Computed values

Formula, Space group, Functional, Result
Sb₂Te₂S, "R3̄m, no. 166", rev-vdW-DF2, "unit-cell volume (hexagonal axes, 15 atoms) 447.6 Å³; volume per atom 29.84 Å³"
Mg₂RuAl, "F4̄3m, no. 216", DFT-r2SCAN, unit-cell volume (16 atoms) 251.7 Å³; volume per atom 15.73 Å³
RbLaCl₄, "R3̄m, no. 166", PET-OMAD-S (machine-learned potential), unit-cell volume (hexagonal axes) 558.5 Å³; number of atoms in the cell 18
rhombohedral copper scandium oxide, -, DFT-PBE, unit-cell volume (hexagonal axes) 157.2 Å³; number of atoms in the cell 12
Ni₂OSI₂, "Pmm2, no. 25", optB88-vdW, unit-cell volume 126.2 Å³; number of formula units Z 1
InB2N3, Cm, vdW-DF-cx, unit-cell volume (24 atoms) 257.9 Å³
NiPd, "P4/nmm, no. 129", DFT-PBEsol, unit-cell volume (4 atoms) 50.26 Å³
Sr₃Zr₂O₇, "I4/mmm, no. 139", DFT-r2SCAN, unit-cell volume (Z = 2) 358.8 Å³
RbRu2S2, I4/mmm, DFT-r2SCAN, unit-cell volume (Z = 2) 203.7 Å³
HfV₄O₆, "Pnma, no. 62", r2SCAN+U, unit-cell volume 483.6 Å³; number of formula units Z 4; volume per atom 10.99 Å³
Pd₆Ge₂Si, "P6̄, no. 174", DFT-PBEsol, unit-cell volume 130.6 Å³; number of formula units Z 1
Mg₂ZnTe₃, "P3̄m1, no. 164", PET-OMat-S (machine-learned potential), unit-cell volume 155.6 Å³; number of formula units Z 1